1. FeAsP (space group Pmn2_1), at 600 kelvin: r2SCAN lattice thermal conductivity 17 W/(m K), isotopically pure lattice thermal conductivity 17 W/(m K), lattice thermal conductivity in 100 nm grains 12 W/(m K), lattice thermal diffusivity 5.9 mm²/s, isochoric heat capacity 2.89 MJ/(m³ K), heat capacity weighted anharmonic linewidth percent of frequency 0.63
2. Ti2Rh (space group I4/mmm), at 600 K: r2SCAN (remark: metallic, and in good metals electrons carry most of the heat; by r2SCAN, their part is 75 W/(m K) at 300 K; the lattice part leaves out scattering by electrons, so may be too high) lattice thermal conductivity (a) 16 W/(m K), lattice thermal conductivity (b) 16 W/(m K), lattice thermal conductivity (c) 8.9 W/(m K)
3. Sr2GaAlSe5 (space group Cmc2_1), at 300 kelvin: r2SCAN+rVV10 lattice thermal conductivity 1.3 W/(m K), isotopically pure lattice thermal conductivity 1.3 W/(m K), lattice thermal conductivity in 100 nm grains 1.1 W/(m K), lattice thermal diffusivity 0.82 mm²/s, isochoric heat capacity 1.57 MJ/(m³ K), heat capacity weighted anharmonic linewidth percent of frequency 4.1
4. Sr3SmRhO6 (space group R-3c), at 600 kelvin: r2SCAN lattice thermal conductivity (a) 2.1 W/(m K), lattice thermal conductivity (b) 2.1 W/(m K), lattice thermal conductivity (c) 3.5 W/(m K)
5. MgFeGaO4 (space group Imma), at 300 kelvin: r2SCAN+U lattice thermal conductivity 21 W/(m K), isotopically pure lattice thermal conductivity 21 W/(m K), lattice thermal conductivity in 100 nm grains 9.0 W/(m K), lattice thermal diffusivity 7.2 mm²/s, isochoric heat capacity 2.93 MJ/(m³ K), heat capacity weighted anharmonic linewidth percent of frequency 1.6
6. FePO4·H2O (space group C2/c), at 300 K: r2SCAN+U lattice thermal conductivity 5.8 W/(m K), isotopically pure lattice thermal conductivity 5.8 W/(m K), lattice thermal conductivity in 100 nm grains 4.4 W/(m K), lattice thermal diffusivity 2.5 mm²/s, isochoric heat capacity 2.36 MJ/(m³ K), heat capacity weighted anharmonic linewidth percent of frequency 2.2
7. Cu2ZnMnTe4 (space group I-42m), at 300 kelvin: r2SCAN+rVV10 (remark: metallic, and in good metals electrons carry most of the heat; the lattice part leaves out scattering by electrons, so may be too high) lattice thermal conductivity 4.1 W/(m K), isotopically pure lattice thermal conductivity 4.1 W/(m K), lattice thermal conductivity in 100 nm grains 2.4 W/(m K), lattice thermal diffusivity 2.7 mm²/s, isochoric heat capacity 1.49 MJ/(m³ K), heat capacity weighted anharmonic linewidth percent of frequency 1.7
8. SrYO(BO3) (space group Pnma), at 600 kelvin: r2SCAN lattice thermal conductivity (a) 1.7 W/(m K), lattice thermal conductivity (b) 2.5 W/(m K), lattice thermal conductivity (c) 1.7 W/(m K)
9. K3BAs2 (space group C2/c), at 300 kelvin: r2SCAN+rVV10 lattice thermal conductivity (a) 0.87 W/(m K), lattice thermal conductivity (b) 0.63 W/(m K), lattice thermal conductivity (c) 0.93 W/(m K)
10. BaMnO2Br (space group Cmcm), at 600 kelvin: r2SCAN+U lattice thermal conductivity 2.4 W/(m K), isotopically pure lattice thermal conductivity 2.4 W/(m K), lattice thermal conductivity in 100 nm grains 2.2 W/(m K), lattice thermal diffusivity 1.3 mm²/s, isochoric heat capacity 1.78 MJ/(m³ K), heat capacity weighted anharmonic linewidth percent of frequency 4.1
11. magnesium oxide (MgO) (space group P6_3/mmc), at 600 kelvin: r2SCAN lattice thermal conductivity 10 W/(m K), isotopically pure lattice thermal conductivity 11 W/(m K), lattice thermal conductivity in 100 nm grains 9.5 W/(m K), lattice thermal diffusivity 2.6 mm²/s, isochoric heat capacity 4.09 MJ/(m³ K), heat capacity weighted anharmonic linewidth percent of frequency 2.5
12. MnThTe3 (space group Cmcm), at 300 kelvin: r2SCAN+rVV10 lattice thermal conductivity 1.1 W/(m K), isotopically pure lattice thermal conductivity 1.1 W/(m K), lattice thermal conductivity in 100 nm grains 0.94 W/(m K), lattice thermal diffusivity 0.82 mm²/s, isochoric heat capacity 1.38 MJ/(m³ K), heat capacity weighted anharmonic linewidth percent of frequency 3.8
13. BaMgTe2O7 (space group Ama2), at 300 kelvin: r2SCAN lattice thermal conductivity 3.9 W/(m K), isotopically pure lattice thermal conductivity 3.9 W/(m K), lattice thermal conductivity in 100 nm grains 2.9 W/(m K), lattice thermal diffusivity 1.7 mm²/s, isochoric heat capacity 2.23 MJ/(m³ K), heat capacity weighted anharmonic linewidth percent of frequency 2.0
14. β-tantalum oxynitride, at 600 kelvin: r2SCAN lattice thermal conductivity 11 W/(m K), isotopically pure lattice thermal conductivity 11 W/(m K), lattice thermal conductivity in 100 nm grains 7.8 W/(m K), lattice thermal diffusivity 3.1 mm²/s, isochoric heat capacity 3.51 MJ/(m³ K), heat capacity weighted anharmonic linewidth percent of frequency 2.1
15. Gd7LuO12 (space group I2_12_12_1), at 300 kelvin: r2SCAN lattice thermal conductivity (a) 9.4 W/(m K), lattice thermal conductivity (b) 9.7 W/(m K), lattice thermal conductivity (c) 9.4 W/(m K)
16. BaYCuSe3 (space group Cmcm), at 300 kelvin: r2SCAN+rVV10 lattice thermal conductivity (a) 3.3 W/(m K), lattice thermal conductivity (b) 1.6 W/(m K), lattice thermal conductivity (c) 1.9 W/(m K)
17. RhSi2O(PO4)3 (space group P321), at 600 kelvin: r2SCAN lattice thermal conductivity (c) 1.8 W/(m K)
18. AgCu4(AsO4)3 (space group C2/c), at 300 kelvin: r2SCAN lattice thermal conductivity (a) 1.9 W/(m K), lattice thermal conductivity (b) 1.9 W/(m K), lattice thermal conductivity (c) 0.94 W/(m K)
19. LaZr2F11 (space group Ibam), at 300 kelvin: r2SCAN lattice thermal conductivity (a) 1.3 W/(m K), lattice thermal conductivity (b) 1.1 W/(m K), lattice thermal conductivity (c) 0.70 W/(m K)
20. lithium zinc germanate (Li2ZnGeO4) (space group Pc), at 300 kelvin: r2SCAN lattice thermal conductivity 14 W/(m K), isotopically pure lattice thermal conductivity 14 W/(m K), lattice thermal conductivity in 100 nm grains 6.7 W/(m K), lattice thermal diffusivity 4.9 mm²/s, isochoric heat capacity 2.79 MJ/(m³ K), heat capacity weighted anharmonic linewidth percent of frequency 1.1
21. BaSrMnO4 (space group I4mm), at 600 kelvin: r2SCAN+U lattice thermal conductivity (a) 4.0 W/(m K), lattice thermal conductivity (b) 4.0 W/(m K), lattice thermal conductivity (c) 2.0 W/(m K)
22. NiPtO4 (space group Cmmm), at 300 K: r2SCAN+U lattice thermal conductivity (a) 35 W/(m K), lattice thermal conductivity (b) 18 W/(m K), lattice thermal conductivity (c) 94 W/(m K)
23. Ba3GdRe2O9 (space group P6_3/mmc), at 300 kelvin: r2SCAN lattice thermal conductivity 1.5 W/(m K), isotopically pure lattice thermal conductivity 1.5 W/(m K), lattice thermal conductivity in 100 nm grains 1.4 W/(m K), lattice thermal diffusivity 0.65 mm²/s, isochoric heat capacity 2.34 MJ/(m³ K), heat capacity weighted anharmonic linewidth percent of frequency 4.8
24. BaV4O9 (space group P2/c), at 300 kelvin: r2SCAN+U lattice thermal conductivity 3.6 W/(m K), isotopically pure lattice thermal conductivity 3.6 W/(m K), lattice thermal conductivity in 100 nm grains 2.7 W/(m K), lattice thermal diffusivity 1.4 mm²/s, isochoric heat capacity 2.56 MJ/(m³ K), heat capacity weighted anharmonic linewidth percent of frequency 1.8